SrCaAg [I4mm, No. 107] by r²SCAN -> unscreened Drude ħω_p 4.35 eV, −ε′/ε″ (633 nm) 1.9, percentage of solar radiation absorbed by an opaque slab 31 %, luminous transmittance T_lum for a 10 nm thin film 61 %, width of the hyperbolic region 0.00 eV
MgSnSb [P2₁/m, No. 11] by r2SCAN+rVV10 -> unscreened Drude ħω_p 4.93 eV, minimum Drude plasma frequency over polarization directions 1.98 eV, energy of the lowest plasmon mode 13.97 eV, percentage of solar radiation absorbed by an opaque slab 44 %, luminous transmittance T_lum for a 10 nm thin film 20 %, width of the hyperbolic region 0.67 eV
CaRh₅Sb₂ [Immm, No. 71] by r²SCAN -> unscreened Drude ħω_p 3.74 eV, minimum Drude plasma frequency over polarization directions 3.24 eV, energy of the lowest plasmon mode 14.20 eV, −ε′/ε″ (633 nm) 0.28, percentage of solar radiation absorbed by an opaque slab 38 %, luminous transmittance T_lum for a 10 nm thin film 23 %
Y8CuTe4Se3 [R-3m] by r2SCAN+rVV10 -> unscreened Drude ħω_p 2.56 eV, minimum Drude plasma frequency over polarization directions 2.34 eV, energy of the lowest plasmon mode 15.93 eV, −ε′/ε″ (633 nm) 0.05, percentage of solar radiation absorbed by an opaque slab 56 %, luminous transmittance T_lum for a 10 nm thin film 63 %
Nb₂PtAu₂ [Immm, No. 71] by r²SCAN -> unscreened Drude ħω_p 4.30 eV, minimum Drude plasma frequency over polarization directions 2.80 eV, energy of the lowest plasmon mode 12.21 eV, percentage of solar radiation absorbed by an opaque slab 40 %, luminous transmittance T_lum for a 10 nm thin film 19 %, width of the hyperbolic region 0.00 eV
SrMg2Rh2B [P4/mmm] by r²SCAN -> unscreened Drude ħω_p 3.86 eV, minimum Drude plasma frequency over polarization directions 3.61 eV, energy of the lowest plasmon mode 1.87 eV, width of the transparent region above the plasmon frequency 0.00 eV, −ε′/ε″ (633 nm) 0.04, percentage of solar radiation absorbed by an opaque slab 50 %
Ba2Ag5Au12 [R-3m] by r²SCAN -> unscreened Drude ħω_p 4.52 eV, minimum Drude plasma frequency over polarization directions 3.80 eV, −ε′/ε″ (633 nm) 1.2, percentage of solar radiation absorbed by an opaque slab 30 %, luminous transmittance T_lum for a 10 nm thin film 45 %, width of the hyperbolic region 0.00 eV
Tm₃Cu₄Sn₄ [Immm, No. 71] by r²SCAN -> unscreened Drude ħω_p 3.24 eV, minimum Drude plasma frequency over polarization directions 2.59 eV, energy of the lowest plasmon mode 14.44 eV, percentage of solar radiation absorbed by an opaque slab 49 %, luminous transmittance T_lum for a 10 nm thin film 24 %, width of the hyperbolic region 0.00 eV
ordered Hf₁.₅Zr₂.₅N [Ibam, No. 72] by r²SCAN -> unscreened Drude ħω_p 3.25 eV, minimum Drude plasma frequency over polarization directions 2.36 eV, energy of the lowest plasmon mode 16.60 eV, −ε′/ε″ (633 nm) 0.25, percentage of solar radiation absorbed by an opaque slab 40 %, luminous transmittance T_lum for a 10 nm thin film 30 %
Ca₂AuGa₃ [Cm, No. 8] by r²SCAN -> unscreened Drude ħω_p 4.02 eV, minimum Drude plasma frequency over polarization directions 3.46 eV, energy of the lowest plasmon mode 12.78 eV, −ε′/ε″ (633 nm) 0.01, percentage of solar radiation absorbed by an opaque slab 43 %, luminous transmittance T_lum for a 10 nm thin film 21 %
Ca₂RhPd [P4/mmm, No. 123] by r²SCAN -> unscreened Drude ħω_p 5.37 eV, minimum Drude plasma frequency over polarization directions 4.85 eV, energy of the lowest plasmon mode 10.18 eV, −ε′/ε″ (633 nm) 0.86, percentage of solar radiation absorbed by an opaque slab 34 %, luminous transmittance T_lum for a 10 nm thin film 42 %
Ca₈Rh₂Au₃ [Cmmm, No. 65] by r²SCAN -> unscreened Drude ħω_p 2.71 eV, minimum Drude plasma frequency over polarization directions 2.35 eV, energy of the lowest plasmon mode 10.59 eV, −ε′/ε″ (633 nm) 0.63, percentage of solar radiation absorbed by an opaque slab 39 %, luminous transmittance T_lum for a 10 nm thin film 39 %
YNi₃Zn₂ [Cmmm, No. 65] by r²SCAN -> unscreened Drude ħω_p 4.45 eV, minimum Drude plasma frequency over polarization directions 3.85 eV, energy of the lowest plasmon mode 13.33 eV, −ε′/ε″ (633 nm) 0.37, percentage of solar radiation absorbed by an opaque slab 35 %, luminous transmittance T_lum for a 10 nm thin film 27 %